| Crystal | Symmetry | Functional | Remark | Magnetic moment [μB/formula unit] |
|---|---|---|---|---|
| hexagonal GaAlSiO4 | P63 | r2SCAN+rVV10 | - | 0.00 |
| triclinic Fe2InO4 | P1 | r2SCAN+U | - | 0.00 |
| orthorhombic Ni2Pt | Pnma | r2SCAN | - | 2.0 |
| MnFe2Co9 | P4/mmm | LDA (VWN) | another spin order may be lower | 19.20 |
| rhombohedral Cs4Sr(SH)3(SeH)3 | R3c | HSE06 | - | 0.00 |
| tetragonal Sr2FeOsO6 | I4/mmm | PBE | doubtful: the run may have ended in a false, metastable or unconverged electronic or spin state; another spin order may be lower | 2.01 |
| orthorhombic NiNb2O6 | Pbcn | PBE | - | 2.00 |
| tetragonal Dy2AlGe2 | P4/mbm | PBE | 4f moments left out | 0.00 |